{"formula": "K2NiF4-type Ca2GeO4", "sg": "I4/mmm", "case": "interstitial H", "xc": "r2SCAN with HSE06 band edges", "transition level above valence band (+1/-1) [eV]": 3.47, "transition level below conduction band (+1/-1) [eV]": 1.61}
{"formula": "Zn3O(SO4)2", "sg": "P21/m", "case": "interstitial Li", "xc": "r2SCAN with HSE06 band edges", "remark": "further charges may be stable", "transition level above valence band (+1/0) [eV]": 5.08, "transition level below conduction band (+1/0) [eV]": 0.54}
{"formula": "Zn2MgN2", "sg": "P-3m1, #164", "case": "Zn-on-N antisite defect", "xc": "HSE06", "remark": "further charges may be stable", "transition level above valence band (+3/+2) [eV]": 1.08, "transition level below conduction band (+3/+2) [eV]": 0.37, "transition level above valence band (+2/+1) [eV]": 1.25, "transition level below conduction band (+2/+1) [eV]": 0.20}
{"formula": "alpha-Bi2O3", "sg": "P21/c", "case": "Pb on Bi's site, site 4e at 0.02 0.18 0.36", "xc": "r2SCAN with HSE06 band edges", "transition level above valence band (+1/-1) [eV]": 0.88, "transition level below conduction band (+1/-1) [eV]": 2.49}
{"formula": "Ta4Ag2O11", "sg": "R-3c, #167", "case": "Ni on the Ta site, crystallographic site 6b, atomic coordinates (0, 0, 0)", "xc": "DD-RSH-CAM", "transition level above valence band (0/-3) [eV]": 0.90, "transition level below conduction band (0/-3) [eV]": 4.20}
{"formula": "SrAs2O6", "sg": "P-31m, #162", "case": "C on the O site", "xc": "HSE06", "transition level above valence band (+4/+3) [eV]": 1.36, "transition level below conduction band (+4/+3) [eV]": 4.23, "transition level above valence band (+3/+2) [eV]": 1.61, "transition level below conduction band (+3/+2) [eV]": 3.98, "transition level above valence band (+2/+1) [eV]": 2.79, "transition level below conduction band (+2/+1) [eV]": 2.81}
{"formula": "ZrP2O7", "sg": "Pnnm", "case": "S on O's site, site 8h at 0.2 0.93 0.27", "xc": "DD-RSH-CAM", "remark": "The perfect crystal gains by a distortion that a defect or a carrier set off in another calculation, so it is probably unstable at 0 K, and these numbers are for the undistorted form", "transition level above valence band (+2/+1) [eV]": 2.00, "transition level below conduction band (+2/+1) [eV]": 7.02, "transition level above valence band (+1/0) [eV]": 3.31, "transition level below conduction band (+1/0) [eV]": 5.70, "transition level above valence band (0/-1) [eV]": 7.82, "transition level below conduction band (0/-1) [eV]": 1.20}
{"formula": "La2NBr2F", "sg": "Ibam, #72", "case": "H in an interstitial position", "xc": "r2SCAN with HSE06 band edges", "transition level above valence band (+1/-1) [eV]": 2.81, "transition level below conduction band (+1/-1) [eV]": 0.96}
{"formula": "Li2HPO3·H2O", "sg": "P21/c, #14", "case": "vacancy on the Li sublattice, crystallographic site 4e, x/a = 0.31, y/b = 0.16, z/c = 0.44", "xc": "r2SCAN+rVV10 with HSE06 band edges", "remark": "further charges may be stable", "transition level above valence band (0/-1) [eV]": 2.31, "transition level below conduction band (0/-1) [eV]": 5.61}
{"formula": "NaKS", "sg": "Pnma, #62", "case": "H in an interstitial position", "xc": "DD-RSH-CAM", "transition level above valence band (+1/-1) [eV]": 3.39, "transition level below conduction band (+1/-1) [eV]": 1.50}
{"formula": "chalcopyrite cadmium silicon arsenide", "case": "O on the As site", "xc": "r2SCAN with HSE06 band edges", "transition level above valence band (+1/-1) [eV]": 0.98, "transition level below conduction band (+1/-1) [eV]": 0.45}
{"formula": "AlInTe3", "sg": "Cc, #9", "case": "Te-on-In antisite defect", "xc": "DD-RSH-CAM", "remark": "further charges may be stable", "transition level above valence band (-1/-3) [eV]": 1.51, "transition level below conduction band (-1/-3) [eV]": 0.32}
{"formula": "BaBPO5", "sg": "P3221", "case": "Ba vacancy", "xc": "r2SCAN with HSE06 band edges", "transition level above valence band (-1/-2) [eV]": 2.07, "transition level below conduction band (-1/-2) [eV]": 5.46}
{"formula": "stannite-type InZn2CuSe4", "case": "vacancy on the Se sublattice", "xc": "r2SCAN with HSE06 band edges", "remark": "further charges may be stable", "transition level above valence band (+2/0) [eV]": 0.48, "transition level below conduction band (+2/0) [eV]": 0.95}
{"formula": "anorthite (CAS2)", "sg": "P-1, #2", "case": "Al-on-Si antisite defect, 2i position, fractional coordinates 0.4, 0.76, 0.45", "xc": "DD-RSH-CAM", "transition level above valence band (+1/0) [eV]": 1.93, "transition level below conduction band (+1/0) [eV]": 7.54, "transition level above valence band (0/-1) [eV]": 3.00, "transition level below conduction band (0/-1) [eV]": 6.48}
{"formula": "monoclinic silicon arsenide", "case": "S on the As site, 4i position, fractional coordinates 0.04, 0, 0.32", "xc": "HSE06", "transition level above valence band (+1/-1) [eV]": 1.15, "transition level below conduction band (+1/-1) [eV]": 0.38}
{"formula": "alpha-platinum dioxide", "sg": "P63mc, #186", "case": "H in an interstitial position", "xc": "HSE06", "transition level above valence band (+1/0) [eV]": 1.93, "transition level below conduction band (+1/0) [eV]": 1.11, "transition level above valence band (0/-1) [eV]": 2.94, "transition level below conduction band (0/-1) [eV]": 0.10}
{"formula": "SnCdCu2Se2S2", "sg": "Fmm2, #42", "case": "H in an interstitial position", "xc": "HSE06", "transition level above valence band (+1/0) [eV]": 0.86, "transition level below conduction band (+1/0) [eV]": 0.00}
{"formula": "ordered Mg0.75Zn0.25Te", "sg": "P-43m, #215", "case": "vacancy on the Te sublattice", "xc": "DD-RSH-CAM", "transition level above valence band (+2/0) [eV]": 1.81, "transition level below conduction band (+2/0) [eV]": 1.66, "transition level above valence band (0/-1) [eV]": 2.89, "transition level below conduction band (0/-1) [eV]": 0.58, "transition level above valence band (-1/-2) [eV]": 3.00, "transition level below conduction band (-1/-2) [eV]": 0.48}
{"formula": "ordered In0.125Al0.875N", "sg": "Cm, #8", "case": "Si on the Al site, crystallographic site 4b, atomic coordinates (0.25, 0.25, 0.5)", "xc": "HSE06", "transition level above valence band (+1/0) [eV]": 4.50, "transition level below conduction band (+1/0) [eV]": 0.06}
{"formula": "MgCa2BaSi2O8", "sg": "P-3, #147", "case": "H in an interstitial position", "xc": "HSE06", "transition level above valence band (+1/-1) [eV]": 4.62, "transition level below conduction band (+1/-1) [eV]": 2.31}
{"formula": "Sr2NF", "sg": "Fd-3m", "case": "S on N's site", "xc": "HSE06", "transition level above valence band (+1/0) [eV]": 2.44, "transition level below conduction band (+1/0) [eV]": 0.01}
{"formula": "La5Li5Si4N12", "sg": "P-4b2, #117", "case": "vacancy on the Li sublattice, 8i position, fractional coordinates 0.12, 0.29, 0.14", "xc": "HSE06", "remark": "further charges may be stable", "transition level above valence band (0/-1) [eV]": 0.44, "transition level below conduction band (0/-1) [eV]": 3.10}
{"formula": "4H-silicon carbide", "sg": "P63mc, #186", "case": "Mg on the Si site adjacent to F on the C site", "xc": "r2SCAN", "transition level above valence band (+1/-1) [eV]": 1.49}
{"formula": "titanium dioxide(B)", "case": "interstitial O", "xc": "DD-RSH-CAM", "transition level above valence band (0/-2) [eV]": 3.58, "transition level below conduction band (0/-2) [eV]": 1.89}
{"formula": "alpha-quartz silica", "sg": "P3221, #154", "case": "N on the O site adjacent to C on the O site", "xc": "PBE0", "remark": "C_O–N_O(-1) has rearranged away from the named sites; C_O–N_O(-1) may not be converged; C_O–N_O(-3) may not be converged", "transition level above valence band (-1/-3) [eV]": 7.00}
{"formula": "SnBiSbO6", "sg": "P-31c, #163", "case": "vacancy on the Sn sublattice", "xc": "r2SCAN with HSE06 band edges", "remark": "further charges may be stable", "transition level above valence band (+1/-1) [eV]": 0.60, "transition level below conduction band (+1/-1) [eV]": 2.84, "transition level above valence band (-1/-2) [eV]": 0.89, "transition level below conduction band (-1/-2) [eV]": 2.55, "transition level above valence band (-2/-3) [eV]": 0.95, "transition level below conduction band (-2/-3) [eV]": 2.49}
{"formula": "AgMg2GaTe4", "sg": "I-42m", "case": "F on Te's site", "xc": "r2SCAN+rVV10 with HSE06 band edges", "remark": "further charges may be stable", "transition level above valence band (+1/-1) [eV]": 1.18, "transition level below conduction band (+1/-1) [eV]": 0.99}
{"formula": "tetragonal bismuth oxychloride", "case": "H in an interstitial position", "xc": "r2SCAN+rVV10 with HSE06 band edges", "transition level above valence band (+1/-1) [eV]": 3.29, "transition level below conduction band (+1/-1) [eV]": 0.29}
{"formula": "Al4CaS7", "sg": "Pmn21, #31", "case": "F on the S site, crystallographic site 4b, atomic coordinates (0.12, 0.31, 0.31)", "xc": "r2SCAN with HSE06 band edges", "transition level above valence band (+1/-1) [eV]": 2.92, "transition level below conduction band (+1/-1) [eV]": 1.60}
{"formula": "monoclinic HfO2", "sg": "P21/c", "case": "Ba on Hf's site next to La on Hf's site", "xc": "r2SCAN", "remark": "the host may rearrange around Ba_Hf–La_Hf(-1)", "transition level above valence band (-1/-3) [eV]": 0.97}
{"formula": "ordered InAs0.75P0.25", "sg": "Pmm2, #25", "case": "H in an interstitial position", "xc": "HSE06", "transition level above valence band (+1/0) [eV]": 0.64, "transition level below conduction band (+1/0) [eV]": 0.00}